Calculated properties

Task: estimate the DFT (r2SCAN) result for CrTaZr (No. 74).
Answer: hyperbolic bandwidth 0.00 eV and average interband ε₂ between 800 and 2500 nm 41

Q: What does DFT (r2SCAN) give for MnMg₃Te₄ (No. 115)?
A: The ρ is 3.99 g/cm³, the energy above the convex hull of competing phases is 8 meV/atom and the cohesive energy per atom is 3.12 eV per atom.

Task: estimate the DFT (r2SCAN) result for iridium-193 Mössbauer spectra of IrNb₃N (No. 63).
Answer: Ir isomer shift δ (vs. Ir metal) 1.57 mm/s

Q: What does r²SCAN with HSE06 band edges give for crystalline Ru₃Ag in contact with a-ZrO₂ (remark: a learned potential made the glass; doubtful)?
A: The φ_Bp is 3.501 eV.